First-principles data

Q: What does r2SCAN give for Y2ThSi3 [Cmcm]?
A: The cell volume V is 545.8 Å³ and the number of formula units Z is 4.

Q: What does PBEsol give for Al4SeS3 [Pm, #6]?
A: The cell volume V (8 atoms) is 187.6 Å³.